Q: What does HSE06 + SOC give for electrons in W2MoSe4S2 (space group P3m1)?
A: The S at carrier concentration 1e+18 cm⁻³ and T = 300 K is -444 uV/K, the S at carrier concentration 1e+19 cm⁻³ and T = 300 K is -249 uV/K and the S at carrier concentration 1e+20 cm⁻³ and T = 300 K is -72 uV/K.

Q: What does r2SCAN+rVV10 give for Ca2Cu (space group Pnma)?
A: The Vzz at the Cu nucleus is 3.08 ×10²¹ V/m², the Cu-site field-gradient asymmetry parameter is 0.57, the magnitude of the Cu quadrupole coupling constant is 16.4 MHz and the maximum copper nuclear quadrupole resonance (NQR) frequency is 8.63 MHz.